anti-Ruddlesden-Popper Ca4Sb2O in I4/mmm by diffusion Monte Carlo on cohesion (with LDA's fixed nodes, against r2SCAN+rVV10) -> cohesive energy correction ΔE_coh from diffusion quantum Monte Carlo -0.40 eV per atom
hexagonal BaKSb in P-62m by diffusion Monte Carlo on cohesion (with LDA's fixed nodes, against r2SCAN+rVV10) -> cohesive energy correction ΔE_coh from diffusion quantum Monte Carlo -0.19 eV per atom
tetragonal As2BeSi4 in I4_1/amd by diffusion Monte Carlo on cohesion (with LDA's fixed nodes, against r2SCAN) -> cohesive energy correction ΔE_coh from diffusion quantum Monte Carlo -0.06 eV per atom
monoclinic Ca3O6Te in P2_1/c by diffusion Monte Carlo on cohesion (with LDA's fixed nodes, against r2SCAN) -> cohesive energy correction ΔE_coh from diffusion quantum Monte Carlo -0.23 eV per atom
chalcopyrite BeP2Si by diffusion Monte Carlo on cohesion (with LDA's fixed nodes, against r2SCAN+rVV10) -> cohesive energy correction ΔE_coh from diffusion quantum Monte Carlo -0.26 eV per atom
Sr4As2O in I4/mmm by diffusion Monte Carlo on cohesion (with LDA's fixed nodes, against r2SCAN) -> cohesive energy correction ΔE_coh from diffusion quantum Monte Carlo -0.10 eV per atom
NaMgF3 in Pnma by diffusion Monte Carlo on cohesion (with LDA's fixed nodes, against r2SCAN) -> cohesive energy correction ΔE_coh from diffusion quantum Monte Carlo 0.02 eV per atom